| Crystal | Space group | Theory | Result |
|---|---|---|---|
| hexagonal BeHfSi | P63/mmc, no. 194 | r2SCAN+rVV10 | largest principal value of the plasma frequency tensor 2.84 eV |
| NdW6Se8 | R-3 | r2SCAN+rVV10 | largest principal value of the plasma frequency tensor 1.97 eV; largest minus smallest principal plasma frequency 1.03 eV |